First-principles data

r²SCAN predicts that intermetallic Pd₇InGa₂ (space group I4/mmm) has an absorptive part ε2 of the interband dielectric function averaged from 800 to 2500 nm of 43.
r²SCAN predicts that Sc₂AsSe (space group P6₃/mmc) has an absorptive part ε2 of the interband dielectric function averaged from 800 to 2500 nm of 8.5.
r²SCAN predicts that intermetallic MgPd₄Pt (space group Cmmm) has an absorptive part ε2 of the interband dielectric function averaged from 800 to 2500 nm of 57.
r²SCAN predicts that intermetallic Ta₂RhGa₃ (space group P6₃/mmc) has an absorptive part ε2 of the interband dielectric function averaged from 800 to 2500 nm of 34.
r²SCAN predicts that intermetallic SrMg₂Pt₂ (space group I4/mmm) has an absorptive part ε2 of the interband dielectric function averaged from 800 to 2500 nm of 18.
r²SCAN predicts that NbRuP (space group Pnma) has an absorptive part ε2 of the interband dielectric function averaged from 800 to 2500 nm of 35.
r²SCAN gives BaSrPdSi₃ (barium strontium palladium silicide) (space group Fmmm) an absorptive part ε2 of the interband dielectric function averaged from 800 to 2500 nm of 20.
r²SCAN predicts that intermetallic ZrIr₆Ga₅ (space group Cmmm) has an absorptive part ε2 of the interband dielectric function averaged from 800 to 2500 nm of 26.
r²SCAN predicts that intermetallic TaRu₃Ga₂ (space group P4/mmm) has an absorptive part ε2 of the interband dielectric function averaged from 800 to 2500 nm of 11.
r²SCAN gives La6NiGe2 (space group P-62m) an absorptive part ε2 of the interband dielectric function averaged from 800 to 2500 nm of 46.
r²SCAN predicts that intermetallic TiTaRhIr (space group I4̄m2) has an absorptive part ε2 of the interband dielectric function averaged from 800 to 2500 nm of 23.
r²SCAN+rVV10 predicts that ZrTe (zirconium telluride) (space group P4/nmm) has an absorptive part ε2 of the interband dielectric function averaged from 800 to 2500 nm of 25.
r²SCAN+U gives Sr4NiSb3O12 (space group Im-3m) an absorptive part ε2 of the interband dielectric function averaged from 800 to 2500 nm of 0.62.
r²SCAN+rVV10 predicts that Ta₂WS₆ (tantalum tungsten sulfide) (space group C2/m) has an absorptive part ε2 of the interband dielectric function averaged from 800 to 2500 nm of 6.4.
r²SCAN gives Sc₃TiN₄ (scandium titanium nitride) (space group Cmmm) an absorptive part ε2 of the interband dielectric function averaged from 800 to 2500 nm of 0.98.
r²SCAN predicts that CaEuCu2Sb2 (space group P-3m1) has an absorptive part ε2 of the interband dielectric function averaged from 800 to 2500 nm of 4.5.